Computed values

| Formula | Symmetry | Functional | Maximum spin moment within an atomic sphere [μB] | Average spin splitting within 1 eV below the valence band maximum [eV] | Average spin splitting in the lowest 1 eV of unoccupied states [eV] |
|---|---|---|---|---|---|
| Fe₅Na₃O₉ | C2/c | r2SCAN+U | 3.98 | 0.020 | 0.008 |